Simulation summary

PbBeZn₂Se₄ (No. 156) | r2SCAN | electron effective mass m*: 0.97 m₀
ordered Mg₀.₁₂₅Zn₀.₈₇₅O (No. 156), n-type carriers | HSE06+SOC | Seebeck coefficient at 300 K and a carrier concentration of 1e+18 cm⁻³: -325 μV/K | Seebeck coefficient at 300 K and a carrier concentration of 1e+19 cm⁻³: -145 μV/K | Seebeck coefficient at 300 K and a carrier concentration of 1e+20 cm⁻³: -39 μV/K
MgCoCrS₄ (No. 74) | HSE06 | high-frequency dielectric constant: 7.42 | RI: 2.72 | Δn: 0.151 | sub-bandgap reflectance: 0.214 | electronic polarizability: 20.2 Å³ per formula unit
Na8GeAs4 (Fd-3m), Nd on Na's site, site 16c at 0 0 0, in the growth that favours it most | r²SCAN with HSE06 band edges (remark: further charges may be stable) | formation energy ΔEf with the Fermi level at the center of the bandgap: 0.35 eV